First-principles data

Compound; Symmetry; Case; Method; Remark; Result
C8H18BBr2NO2; P-1; -; r²SCAN+rVV10; -; "dE_g/dP -70.7 meV/GPa; calculated bandgap volume deformation potential αV 0.66 eV; calculated volume deformation potential of the minimum direct band gap 0.60 eV; incompressibility K 9.3 GPa"
Cu3NbSe3S; R3m, rhombohedral; CB electrons; HSE06 with spin–orbit coupling; -; "thermoelectric power at 600 K and a carrier density of 1e+18 cm⁻³ -694 μV/K; thermoelectric power at 600 K and a carrier density of 1e+19 cm⁻³ -496 μV/K; thermoelectric power at 600 K and a carrier density of 1e+20 cm⁻³ -300 μV/K; thermoelectric power at 600 K and a carrier density of 1e+21 cm⁻³ -119 μV/K"
Ca2SiB2O7; P-421m; interstitial O, in the growth that favours it most; r²SCAN with HSE06 band edges; -; E_form (EF at midgap) 1.06 eV
magnesium chromate; Cmcm, orthorhombic; -; r²SCAN; -; Eg (r2SCAN, no SOC) 2.67 eV
Si19Te8; R3c, rhombohedral; -; G0W0@r²SCAN (with r²SCAN's spin-orbit coupling added); -; "calculated lowest direct G₀W₀ quasiparticle gap including SOC 1.32 eV; calculated minimum direct gap minus fundamental gap from G0W0 with spin-orbit coupling 0.00 eV"
anti-CdCl2-type cesium monoxide; -; Cu in an interstitial position (Cu_i); r²SCAN+rVV10 with HSE06 band edges; -; "no. of unpaired electrons for defect charge +3 2; no. of unpaired electrons for defect charge +2 1; no. of unpaired electrons for defect charge +1 0.00"
cubic Cs2SnCl6(110) on top of cubic GaSb(110); -; -; r²SCAN+rVV10; -; "work of separation (WoS) 0.375 J m-2; shortest distance across the interface 2.25 angstrom; interface dipole potential step ΔV -0.0771 eV"
Au3Sn5Sb; P2/m, monoclinic; -; r²SCAN; -; "minimum gold–antimony bond distance d_min 2.73 angstrom; minimum gold–tin bond distance d_min 2.73 angstrom"
Pm-3m ZrRu(110) on R3m RbIO3(11-20); -; -; r²SCAN+rVV10 with HSE06 band edges; this method failed a lab check: a barrier's change between two metals on one substrate; "Schottky barrier Φn 0.100 eV; Schottky barrier Φp 3.49 eV"
RbTl2Cu2Br7; R32, rhombohedral; -; r²SCAN+rVV10; -; total DOS at the Fermi energy calculated with SOC 0.51 per eV per atom
silver niobium oxide; Pm-3m, cubic; -; r²SCAN with spin–orbit coupling; -; undoped electrical conductivity over relaxation time at 900 K 0.00066 ×10¹⁸ per Ω m s
GaP1−xSbx (x = 0.3125)/AlAs on a (001) GaAs substrate; -; -; HSE06 with spin–orbit coupling; -; "barrier height for holes going from GaP0.6875Sb0.3125 to AlAs 0.744 eV; calculated bandgap of GaP0.6875Sb0.3125 1.456 eV; calculated bandgap of AlAs 1.971 eV"